Task: estimate the r2SCAN result for Ta₈BC₃ in P422, tetragonal.
Answer: unit cell volume 156.8 Å³, number of formula units Z 1 and volume per atom 13.07 Å³

Q: What does r2SCAN give for Fe₃Co₂Pt in P3̄m1, trigonal?
A: The unit cell volume (Z = 1) is 74.56 Å³.

Task: estimate the HSEsol result for CsSr₂I₅ in Cmcm, orthorhombic.
Answer: unit cell volume 1505 Å³ and number of atoms in the cell 32

Q: What does optB88-vdW give for TiHf₂NbS₈ in Cmm2, orthorhombic?
A: The unit cell volume (Z = 2) is 517.0 Å³.